Crystal  Symmetry  System  expt.  Method  Remark  Formation energy [eV/atom]
orthorhombic KMn2H7  #65  -  -  GGA-PBEsol  -  -0.02
orthorhombic UPdGe  #62  -  -  r²SCAN  -  -0.66
CaSn2P2  R-3m  -  -  vdW-DF3-opt2  -  -0.58
tetragonal CaNi2AlSi  #119  -  -  BEEF-vdW  -  -0.45
rhombohedral AgInSe2  #166  -  AgInSe2 (I-42d): formation enthalpy = -241.8 kJ/mol  RPA@r2SCAN  -  -0.44
monoclinic FeWS2Se2  #12  -  -  LDA  doubtful: it includes the strain energy of another functional's geometry  -0.38
PbSiC2  R3m  -  -  rev-vdW-DF2  -  0.92
rhombohedral CaZn(CO3)2  #148  -  -  r2SCAN+rVV10  -  -2.05
monoclinic C20H22F4O6S2  #5  -  -  r2SCAN+rVV10  -  -0.41
monoclinic Ba3RhZn3  #12  -  -  r²SCAN  -  -0.26
rhombohedral La3Pt7B2  #166  -  -  r²SCAN  -  -0.97
RbTlMoBr6  P-31c  -  -  r2SCAN+U+rVV10  -  -1.03
tetragonal FrClO4  #137  -  -  r²SCAN  -  -0.72
monoclinic CaCu3Ga2Ru2O12  #12  -  -  r2SCAN+U  -  -1.57
CaTiSiGeO7  P1  -  -  r²SCAN  -  -2.91
BP1−xAsx (x = 0.369)  #216  statistically disordered mixed crystal  -  r²SCAN  -  -0.33
triclinic Li4Ta2O7  #2  -  -  r²SCAN  -  -2.77
SnF4  I4/mmm  -  formation enthalpy = -2.463 eV/atom (298.15 K)  r2SCAN0  -  -2.68
triclinic C10H30N4NiO6  #2  -  -  r2SCAN+rVV10  -  -0.47
Y3AgZn3Si2  P-62m  -  -  PET-OMat-S (machine-learned potential)  -  -0.58
monoclinic Y3CoNi3  #12  -  -  r²SCAN  -  -0.27
trigonal In4B2As3Sb3  #156  -  -  r²SCAN  -  0.24
orthorhombic Cu3SiO3  #26  -  -  r²SCAN  -  -1.43
monoclinic Bi2Se3  #11  -  Bi2Se3 (R-3m): formation enthalpy = -140.2 kJ/mol, or -0.2906 eV/atom  r2SCAN+rVV10  -  -0.43
MgLaZnIn2  I-4m2  -  -  r2SCAN+rVV10  -  -0.43
orthorhombic Sr2CuAuAl4  #38  -  -  r²SCAN  -  -0.45
tetragonal TaGeAs  #107  -  -  HSE06  -  -0.31
orthorhombic Ti6SnPb  #38  -  -  r2SCAN+SOC  -  -0.23
tetragonal Ag2Pt5Cu  #139  -  -  PET-OMAD-S (machine-learned potential)  -  0.01
orthorhombic Y3Co2In3  #38  -  -  r²SCAN  -  -0.36
monoclinic Sc2GeSe4  #12  -  -  GGA-PBEsol  -  -1.26
V3C  P6322  -  -  r²SCAN  -  -0.32